| Crystal | Space group | Case | Functional | Surface energy [J/m²] |
|---|---|---|---|---|
| SnCs₂Cl₃Br | I4mm | (100) surface, 5.5 Å film | r2SCAN | 0.09 |